Simulation summary

Li$_3$MgTaO$_5$ (lithium magnesium tantalum oxide) (Cm, monoclinic); G₀W₀@r2SCAN; least direct gap by G0W0 from r2SCAN: 6.55 eV; excess of the least direct gap over the band gap by G0W0 from r2SCAN: 0.21 eV
K$_2$GeO$_2$S (C2/m, monoclinic); G₀W₀@r2SCAN; least direct gap by G0W0 from r2SCAN: 5.66 eV; excess of the least direct gap over the band gap by G0W0 from r2SCAN: 0.03 eV
defect chalcopyrite CdGa2Te4 (I-4), start: r²SCAN; G₀W₀@r2SCAN; least direct gap by G0W0 from r2SCAN: 2.28 eV; excess of the least direct gap over the band gap by G0W0 from r2SCAN: 0.00 eV
K2S3 (Cmc21), start: r²SCAN; G₀W₀@r2SCAN; least direct gap by G0W0 from r2SCAN: 3.35 eV; excess of the least direct gap over the band gap by G0W0 from r2SCAN: 0.05 eV
BaZnO$_2$ (barium zincate) (P3$_1$21, trigonal); G₀W₀@r2SCAN; least direct gap by G0W0 from r2SCAN: 4.41 eV; excess of the least direct gap over the band gap by G0W0 from r2SCAN: 0.02 eV
Mg$_9$Sc$_2$O$_9$N$_2$ (I4/mmm, tetragonal); G₀W₀@r2SCAN; least direct gap by G0W0 from r2SCAN: 2.59 eV; excess of the least direct gap over the band gap by G0W0 from r2SCAN: 0.00 eV
ordered K$_{0.5}$Na$_{0.5}$IO$_3$ (Pc, monoclinic), start: r²SCAN; G₀W₀@r2SCAN; least direct gap by G0W0 from r2SCAN: 5.39 eV; excess of the least direct gap over the band gap by G0W0 from r2SCAN: 0.00 eV
BaBiAuO$_2$ (barium bismuth gold oxide) (Cmcm, orthorhombic), start: r²SCAN; G₀W₀@r2SCAN; least direct gap by G0W0 from r2SCAN: 3.19 eV; excess of the least direct gap over the band gap by G0W0 from r2SCAN: 0.19 eV
Li₂BaSnSe₄ (#121); G₀W₀@r2SCAN; least direct gap by G0W0 from r2SCAN: 3.30 eV; excess of the least direct gap over the band gap by G0W0 from r2SCAN: 0.00 eV; vs measured: band gap 2.18 eV (tetragonal)
Cs$_2$TeSe$_2$ (Imm2, orthorhombic), start: r²SCAN; G₀W₀@r2SCAN; least direct gap by G0W0 from r2SCAN: 1.90 eV; excess of the least direct gap over the band gap by G0W0 from r2SCAN: 0.04 eV